Calculated properties

compound	symmetry	theory	result
H1 Li1 Pt3 Zn2	P4/mmm	PBEsol	resistivity of a square wire of width 8 nm at 300 K 12.4 μΩ-cm
As2 Ru2 Sr1	I4/mmm	PBEsol	resistivity of a square wire of width 8 nm at 300 K 42.8 μΩ-cm
Ag2 Cd1 Pd1	I4/mmm	PBEsol	resistivity of a square wire of width 8 nm at 300 K 13.7 μΩ-cm
Zr2InN	P63/mmc	PBEsol	resistivity of a square wire of width 8 nm at 300 K 43.8 μΩ-cm
Te1 Th1	P-6m2	PBEsol	resistivity of a square wire of width 8 nm at 300 K 52.2 μΩ-cm
B1 C2 Sc2	I4/mmm	PBEsol	resistivity of a square wire of width 8 nm at 300 K 17.3 μΩ-cm; weight resistivity due to phonon scattering (T = 300 K) 62.0 μΩ cm g/cm³
Hf1 N2 Nb1	P6<sub>3</sub>/mmc	PBEsol	resistivity of a square wire of width 8 nm at 300 K 33.7 μΩ-cm
SrPdAs	P63/mmc	PBEsol	resistivity of a square wire of width 8 nm at 300 K 33.5 μΩ-cm
CuSe2	Pnnm	PBEsol	resistivity of a square wire of width 8 nm at 300 K 35.3 μΩ-cm; weight resistivity due to phonon scattering (T = 300 K) 162.8 μΩ cm g/cm³
Si1 Sn1 Y1	Cmcm	PBEsol	resistivity of a square wire of width 8 nm at 300 K 20.5 μΩ-cm
Bi2 Co1 Zr6	P-62m	PBEsol	resistivity of a square wire of width 8 nm at 300 K 34.5 μΩ-cm
Au1 La1	Pnma	PBEsol	resistivity of a square wire of width 8 nm at 300 K 79.3 μΩ-cm
Hf3 Ni1 Te2 Zr3	P-62m	PBEsol	resistivity of a square wire of width 8 nm at 300 K 17.5 μΩ-cm
Ru1 Te2 Zr6	P-62m	PBEsol	resistivity of a square wire of width 8 nm at 300 K 30.6 μΩ-cm
As2 K1 Rh2	I4/mmm	PBEsol	resistivity of a square wire of width 8 nm at 300 K 35.3 μΩ-cm
C1 S1 Ti2	P6<sub>3</sub>/mmc	PBEsol	resistivity of a square wire of width 8 nm at 300 K 42.0 μΩ-cm; weight resistivity due to phonon scattering (T = 300 K) 69.2 μΩ cm g/cm³